Simulation summary

Task: estimate the SevenNet-0 (machine-learned potential) result for potassium iridium sulfide (KIrS₂) (No. 164).
Answer: unit cell volume (4 atoms) 84.87 Å³

Task: estimate the r2SCAN meta-GGA result for B5N2Sb2As (Cm).
Answer: unit cell volume 235.3 Å³, number of formula units Z 2 and volume per atom 11.76 Å³